Simulation summary

| Formula | Symmetry | Method | Result |
|---|---|---|---|
| CaGe4O9 | C2 | DFT (r2SCAN) | nearest-neighbour bond length d(Ge–O) 1.74 Å; nearest-neighbour bond length d(Ca–O) 2.39 Å |
| Ni10P6Sr | Pnma | DFT (r2SCAN) | σ_abs/V for a small spherical nanoparticle in water at λ = 400–700 nm 20 μm²/μm³; σ_abs/V for a small spherical nanoparticle in water at λ = 700–1350 nm 4.8 μm²/μm³ |
| filled skutterudite Os4PrSb12 | - | DFT (r2SCAN) | nearest-neighbour bond length d(Os–Sb) 2.64 Å; nearest-neighbour bond length d(Pr–Sb) 3.51 Å |
| BrCl3LiNa3 | P4/mmm | DFT (LDA) | mean electronic dielectric constant ε∞ 2.779; static refractive index n(0) averaged over directions 1.667; Δn (ne − no) 0.001 |